r2SCAN meta-GGA run on NbPtCu4 [F-43m] finished: absorptive part of the interband relative permittivity at 0.5 eV = 17, absorptive part of the interband relative permittivity at 0.75 eV = 42, absorptive part of the interband relative permittivity at 1 eV = 55, absorptive part of the interband relative permittivity at 1.25 eV = 35, absorptive part of the interband relative permittivity at 1.5 eV = 37, absorptive part of the interband relative permittivity at 2 eV = 23